Within r2SCAN meta-GGA, Zr2HIBr5 (Amm2) is found to have a ratio of the largest to the intermediate plasma frequency (r2SCAN) of 10.7.